Within r²SCAN+rVV10, monoclinic FeTlSe<sub>2</sub> in C2/m is found to have a heat capacity at 50 K and constant volume of 50.8 J/(mol K), a heat capacity at 100 K and constant volume of 73.6 J/(mol K), a heat capacity at 200 K and constant volume of 90.4 J/(mol K), a heat capacity at 298 K and constant volume of 95.2 J/(mol K), a heat capacity at 600 K and constant volume of 98.4 J/(mol K) and a heat capacity at 1000 K and constant volume of 99.2 J/(mol K).
Within r²SCAN, Ba3Ta4O12 in Im-3m is found to have a heat capacity at 50 K and constant volume of 63 J/(mol K), a heat capacity at 100 K and constant volume of 167 J/(mol K), a heat capacity at 200 K and constant volume of 310 J/(mol K), a heat capacity at 298 K and constant volume of 380 J/(mol K), a heat capacity at 600 K and constant volume of 446 J/(mol K) and a heat capacity at 1000 K and constant volume of 464 J/(mol K).
trigonal Ta<sub>3</sub>HfC<sub>2</sub> in P-3m1 was studied in r²SCAN, quasi-harmonic to first order, at constant pressure, with the electrons' part, if any, where its r2SCAN-calculated heat capacity Cp at room temperature equals 123.0 J/(mol K).
triclinic SnV<sub>5</sub>P<sub>6</sub>O<sub>24</sub> in P1 was studied in r²SCAN+U, where its ΔE<sub>hull</sub> equals 48 meV atom⁻¹, its density of states at the Fermi level equals 0.23 per eV per atom, its bare Sommerfeld coefficient equals 19.4 mJ/(mol K²), its theoretical density equals 3.56 g/cm³ and its formation energy with SOC equals -2.468 eV/atom.
Within r²SCAN, Ba2PbO3 in P-1 is found to have a S<sub>vib</sub> at 50 K of 31.2 J/(mol K), a S<sub>vib</sub> at 100 K of 79.2 J/(mol K), a S<sub>vib</sub> at 200 K of 153.0 J/(mol K), a S<sub>vib</sub> at 298 K of 204.6 J/(mol K), a S<sub>vib</sub> at 600 K of 303.0 J/(mol K) and a S<sub>vib</sub> at 1000 K of 378.0 J/(mol K).
Within r²SCAN, monoclinic AgPdSr<sub>2</sub> in P2<sub>1</sub>/m is found to have a ΔE<sub>hull</sub> of 0.0 meV atom⁻¹, a cohesive energy (E<sub>coh</sub>) of 3.10 eV/atom, a density of states at the Fermi level of 0.43 per eV per atom, a bare Sommerfeld coefficient of 4.08 mJ/(mol K²) and a theoretical density of 5.52 g/cm³.
YMg3Pt4Sb4 in P-43m was studied in PBEsol, where its directionally averaged linear coefficient of thermal expansion (CTE) at room temperature equals 11.06 ppm/K, its macroscopic Grüneisen parameter at room temperature equals 1.841, its isobaric heat capacity at room temperature equals 293.9 J/(mol K) and its entropy at 298.15 K equals 448.9 J/(mol K).
Within r²SCAN, monoclinic BiPt<sub>2</sub>Pd<sub>4</sub> in C2/m is found to have a ΔE<sub>hull</sub> of 16 meV atom⁻¹, a cohesive energy (E<sub>coh</sub>) of 4.43 eV/atom, a density of states at the Fermi level of 0.89 per eV per atom, a bare Sommerfeld coefficient of 14.77 mJ/(mol K²), a theoretical density of 14.97 g/cm³ and a formation energy with SOC of -0.099 eV/atom.
Within r²SCAN, cubic Ir<sub>6</sub>Hf<sub>2</sub>B in Fm-3m is found to have a ΔE<sub>hull</sub> of 0.0 meV atom⁻¹, a cohesive energy (E<sub>coh</sub>) of 7.77 eV/atom, a density of states at the Fermi level of 0.34 per eV per atom, a bare Sommerfeld coefficient of 7.11 mJ/(mol K²), a theoretical density of 19.39 g/cm³ and a formation energy with SOC of -0.893 eV/atom.
monoclinic GaNiSc<sub>4</sub> in C2/c was studied in r²SCAN, where its ΔE<sub>hull</sub> equals 99 meV atom⁻¹, its cohesive energy (E<sub>coh</sub>) equals 4.30 eV/atom, its density of states at the Fermi level equals 0.87 per eV per atom, its bare Sommerfeld coefficient equals 12.24 mJ/(mol K²) and its theoretical density equals 4.14 g/cm³.
Within r²SCAN, orthorhombic GaRhPt<sub>2</sub> in Fmmm is found to have a ΔE<sub>hull</sub> of 4 meV atom⁻¹, a cohesive energy (E<sub>coh</sub>) of 5.35 eV/atom, a density of states at the Fermi level of 0.63 per eV per atom, a bare Sommerfeld coefficient of 5.96 mJ/(mol K²), a theoretical density of 16 g/cm³ and a formation energy with SOC of -0.424 eV/atom.
monoclinic SnSc<sub>4</sub>AsSe<sub>2</sub> in P2/m was studied in r²SCAN, where its ΔE<sub>hull</sub> equals 52 meV atom⁻¹, its cohesive energy (E<sub>coh</sub>) equals 4.89 eV/atom, its density of states at the Fermi level equals 0.30 per eV per atom, its bare Sommerfeld coefficient equals 5.60 mJ/(mol K²), its theoretical density equals 5.06 g/cm³ and its formation energy with SOC equals -1.477 eV/atom.
NbTa5C6 in P-3m1 was studied in PBEsol+DMFT, where its electronic specific heat coefficient equals 8.52 mJ/(mol K²).
amorphous In90Sn10 oxide was studied in r²SCAN+rVV10 (remark: a learned potential made the glass), where its phonon contribution to the entropy at room temperature equals 2.68 k_B per atom and its zero-point energy equals 60.6 meV atom⁻¹.
MgZrO3 in R3c was studied in r²SCAN, where its S<sub>vib</sub> at 50 K equals 2.5 J/(mol K), its S<sub>vib</sub> at 100 K equals 14.5 J/(mol K), its S<sub>vib</sub> at 200 K equals 50.0 J/(mol K), its S<sub>vib</sub> at 298 K equals 83.5 J/(mol K), its S<sub>vib</sub> at 600 K equals 158.5 J/(mol K) and its S<sub>vib</sub> at 1000 K equals 219.0 J/(mol K).
hexagonal Fe<sub>6</sub>Y<sub>2</sub>Ge<sub>3</sub> in P-62m was studied in r²SCAN, where its ΔE<sub>hull</sub> equals 111 meV atom⁻¹, its cohesive energy (E<sub>coh</sub>) equals 4.64 eV/atom, its density of states at the Fermi level equals 0.55 per eV per atom, its bare Sommerfeld coefficient equals 14.2 mJ/(mol K²) and its theoretical density equals 6.82 g/cm³.